1. CsRbLi2Br4 in Imm2: r²SCAN unit-cell volume 530.8 Å³, number of formula units Z 2, volume per atom 33.18 Å³
2. Ba2Y2O5 in Ima2: r²SCAN unit-cell volume (Z = 4) 668.2 Å³, volume per atom 18.56 Å³
3. Ta3Al3Bi4 in P21/c: r2SCAN+rVV10 unit-cell volume 1986 Å³, number of formula units Z 8
4. zirconium(IV) silicate in C2/m: r²SCAN unit-cell volume (Z = 4) 292.3 Å³
5. LaPd2Zn2 in Fmmm: HSE06 unit-cell volume (20 atoms) 395.2 Å³
6. ordered ZnGe0.5Si0.5As2 in I-4: MACE-MPA-0+D3(BJ) (machine-learned potential) unit-cell volume (16 atoms) 352.5 Å³, volume per atom 22.03 Å³
7. CaGeP2O8 in C2/c: PBEsol unit-cell volume 555.0 Å³, number of atoms in the cell 48
8. Ta7Co6 in R-3m: EAM (force field) unit-cell volume (hexagonal axes) 569.2 Å³, number of formula units Z 3
9. LaLuBiO2 in P4/mmm: r2SCAN+rVV10 unit-cell volume (10 atoms) 209.1 Å³
10. Ag4SiGeS6 in Cm: PBEsol unit-cell volume 504.8 Å³, number of formula units Z 2
11. Rb2AuBr in P4/mmm: WC unit-cell volume 134.0 Å³, number of atoms in the cell 4, volume per atom 33.51 Å³
12. TaNb3N4O4 in Cm: PBEsol unit-cell volume 321.0 Å³, number of formula units Z 2
13. Zn6Te2S3Se in Pmm2: LDA unit-cell volume 262.8 Å³, number of formula units Z 1
14. SrHfV2O8 in P-1: r²SCAN unit-cell volume 579.4 Å³, number of atoms in the cell 48
15. LuAsSe in Pnma: r²SCAN unit-cell volume (Z = 4) 254.8 Å³, volume per atom 21.23 Å³
16. S2MoO9 in P-3m1: MACE-MPA-0 (machine-learned potential) unit-cell volume (12 atoms) 133.5 Å³